{"compound": "Tb₃Mn₃Ga₂Si", "space_group": "P6̄2m", "method": "r2SCAN", "remark": "without LO-TO splitting", "maximum zone-center phonon frequency (no LO-TO splitting) [1/cm]": 286}
{"compound": "TaW₃Mo₄(100) surface", "space_group": "Immm", "system": "7.9 Å film", "method": "EAM (force field)", "surface energy [J/m²]": 2.7}
{"compound": "YO(OH)", "space_group": "P21/m", "system": "holes", "method": "r2SCAN with spin–orbit coupling", "thermopower at 600 K for a doping level of 1e+18 cm⁻³ [μV/K]": 692, "thermopower at 600 K for a doping level of 1e+19 cm⁻³ [μV/K]": 494, "thermopower at 600 K for a doping level of 1e+20 cm⁻³ [μV/K]": 298, "thermopower at 600 K for a doping level of 1e+21 cm⁻³ [μV/K]": 124}
{"compound": "YAg₂ScSe₄", "space_group": "P2/m", "method": "r2SCAN shifted to the HSE06 gap", "refractive index extrapolated to infinite wavelength": 2.78, "clamped-ion dielectric permittivity ε(∞)": 7.74, "index of refraction at 589 nm": 3.08, "Δn(λ → ∞)": 0.113, "birefringence value (Δn) at λ = 589 nm": 0.201, "optical absorption edge at 1 μm⁻¹ (direct transitions only) [eV]": 2.66}
{"compound": "CsNO₂", "space_group": "C2", "method": "PBEsol", "hole effective mass (harmonic mean over directions) [m_e]": 3.894, "G_Hill [GPa]": 3.39, "isotropic Young's modulus in the Voigt–Reuss–Hill (VRH) scheme [GPa]": 9.41, "Poisson's ratio νH in the Hill approximation": 0.389, "longitudinal sound velocity vl (polycrystalline) [km/s]": 2.469}
{"compound": "Sc₂TaN₃", "space_group": "Pnma", "method": "r2SCAN", "shear modulus [GPa]": 187, "tensile modulus [GPa]": 454}
{"compound": "HfSnGe₂O₈", "space_group": "I4̄", "method": "PET-MAD-S 1.6 (machine-learned potential)", "elastic modulus C44 [GPa]": 57.99, "Poisson's ratio νH in the Hill approximation": 0.333, "longitudinal sound velocity vl (polycrystalline) [km/s]": 6.540, "vt (polycrystal) [km/s]": 3.270, "θD^el [K]": 501.4}
{"compound": "C₁₀H₁₈Cl₃N₂O₅Tb", "space_group": "P1̄", "method": "HSE06", "remark": "4f levels left out", "theoretical lowest direct bandgap [eV]": 3.92}
{"compound": "Hf₃MoW₂N₆", "space_group": "R32", "method": "PBEsol+DMFT", "largest long-lived d-shell local moment in the paramagnetic state [μ_B]": 0.156, "maximum instantaneous local moment of a d shell [μ_B]": 1.691, "quasiparticle mass enhancement factor m*/mb": 1.043}
{"compound": "tetragonal Sr₂MgTeO₆", "method": "r2SCAN", "volumetric mass density [g/cm^3]": 5.67, "energy relative to competing phases [meV atom⁻¹]": -64, "cohesive energy per atom [eV atom⁻¹]": 5.01}
{"compound": "Cs₂As₃", "space_group": "Fmmm", "method": "HSE06", "clamped-ion dielectric permittivity ε(∞)": 5.03, "index of refraction (n)": 2.24, "linear birefringence": 0.282, "reflectivity below the band gap": 0.147, "electronic polarizability [Å³ per formula unit]": 26.6}
{"compound": "Ruddlesden-Popper Ba₂ZrO₄", "system": "point defect Nb_Zr", "method": "HSE06", "remark": "further charges may be stable", "(+/0) donor level above the valence band [eV]": 3.73, "(+/0) donor level below the conduction band [eV]": 0.88}
{"compound": "InGaSnTe", "space_group": "Cc", "method": "HSE06", "theoretical lowest direct bandgap [eV]": 0.46}
{"compound": "TbSnGe", "space_group": "Cmcm", "method": "r2SCAN", "superconducting gap Δ neglecting 4f magnetic moments [meV]": 0.11, "London penetration depth λL without 4f magnetic moments [nm]": 46, "superconducting coherence length without 4f magnetic moments [nm]": 980, "phonon-enhanced Sommerfeld coefficient [mJ/(K² mol of formula units)]": 4.3, "total DOS at the Fermi level (both spins) [per eV per atom]": 0.41, "plasma frequency ωp [eV]": 5.3}
{"compound": "Th₂Rh₂Ga", "space_group": "Immm", "method": "r2SCAN", "volume per atom [A^3/atom]": 21}
{"compound": "NiPd3Sb2", "space_group": "Ibam", "method": "r2SCAN", "450 nm reflectance [%]": 43, "550 nm reflectance [%]": 51, "633 nm reflectance [%]": 59, "650 nm reflectance [%]": 60}
{"compound": "SrLa₃Fe", "space_group": "Pm3̄m", "method": "r2SCAN with spin–orbit coupling", "Fe orbital moment for magnetization along the a axis [μ_B]": 0.035}
{"compound": "CoCrS₂", "space_group": "P4̄m2", "system": "at 600 K", "method": "r2SCAN+rVV10", "median group velocity of heat-carrying phonons along the direction of lowest thermal conductivity [km/s]": 1.1, "median heat-carrier lifetime in the least thermally conductive direction [ps]": 23}
{"compound": "Si(110)–Ni₃Ge interface", "method": "r2SCAN", "interfacial energy [J/m²]": 0.32}
{"compound": "In₃AlS₆", "space_group": "Cm", "system": "+1.2% shear strain between [100] and [010]", "method": "r2SCAN+D3(BJ)", "remark": "doubtful: the cells may differ in a second way, such as a distortion that only some of them made, so their differences needn't come from the stated change", "wavenumber of the lowest-lying optical phonon at the Brillouin zone centre (negative if imaginary) [1/cm]": 20.81}
{"compound": "β-Si₃N₄", "system": "interstitial lithium diffusion, q = +1", "method": "CCSD(T) embedded in RPA+", "remark": "In this method r2SCAN's two structures are level within 0.03 eV, so they probably aren't its own minimum and saddle, and its own barrier may be higher; this method missed its lab check", "energy barrier to migration along [0 0 1] [eV]": 0.03}
{"compound": "Hf₂Co₂Si", "space_group": "Cmmm", "method": "r2SCAN", "N(EF) with SOC [per eV per atom]": 0.67, "E_coh (SOC) [eV atom⁻¹]": 5.58}
{"compound": "V₆FeRh", "space_group": "Cmmm", "method": "r2SCAN", "C44 [GPa]": 125, "C55 [GPa]": 59.6, "C66 [GPa]": 55.2}
{"compound": "AlN", "system": "point defect Oᵢ, in the growth that favours it most", "method": "r2SCAN with HSE06 band edges", "defect formation energy E^f for a mid-gap Fermi level [eV]": 5.35}